Calculated properties

DFT (r2SCAN) gives orthorhombic La2Ag5Ga3 (Ibam, orthorhombic) a heat of formation of -0.34 eV/atom.
hybrid DFT (HSE06) gives a Nb-for-W substitution in amorphous tungsten-oxygen (25 at.% W and 75 at.% O) (site-averaged) (remark: this method failed its lab check; a learned potential made the glass; the carrier often lies away from the defect) a transition level ε(-/2-) measured from the VBM of 3.48 eV, a transition level ε(-/2-) measured down from the CBM of 0.28 eV, a transition level ε(2-/3-) measured from the VBM of 3.62 eV, a transition level ε(2-/3-) measured down from the CBM of 0.14 eV, a transition level ε(-/3-) measured from the VBM of 3.55 eV and a transition level ε(-/3-) measured down from the CBM of 0.21 eV.
r2SCAN+rVV10 with HSE06 band edges gives InGaZnO4(11-20) on top of MgGeO3(110) a band offset VBM(InGaZnO4) − VBM(MgGeO3) of 0.81 eV and a band offset CBM(InGaZnO4) − CBM(MgGeO3) of -0.79 eV.
DFT (r2SCAN) gives tetragonal VFe2Ni (P4/mmm, tetragonal) (remark: metallic, and in good metals electrons carry most of the heat) an electronic thermal conductivity at 300 K from the Wiedemann–Franz law (PBEsol) of 41 W/m·K, a Pugh's ductility index (B/G) of 2.14, a P-wave velocity VP of 5.96 km/s, a shear-wave speed cs of 3.20 km/s, a Debye sound velocity vD of 3.57 km/s, a θD of 469 K and a minimum lattice thermal conductivity κ_min of 1.3 W/m·K.
HSE06 with spin–orbit coupling predicts that holes in ScNbNi2Sn2 (R3m) has a thermopower at 600 K for a doping level of 1e+18 cm⁻³ of 158 μV K⁻¹, a thermopower at 600 K for a doping level of 1e+19 cm⁻³ of 480 μV K⁻¹, a thermopower at 600 K for a doping level of 1e+20 cm⁻³ of 300 μV K⁻¹ and a thermopower at 600 K for a doping level of 1e+21 cm⁻³ of 125 μV K⁻¹.
DFT (r2SCAN) predicts that monoclinic MnTiVSe4 (Cm, monoclinic) has a calculated electronic band gap of 0.27 eV.
r2SCANh gives AgBiNiTeO6 (Pc) a largest local moment of 1.71 μB, a μ_0M_s of 0.00 T and a magnetic energy difference ΔE = E_other − EFM (lowest-energy other order) of -7 meV per magnetic atom.
DFT (r2SCAN) gives orthorhombic YAu4In (Cmmm, orthorhombic) an electron-phonon coupling constant λ of 0.474 and an electron mean free path at 300 K of 7.230 nm.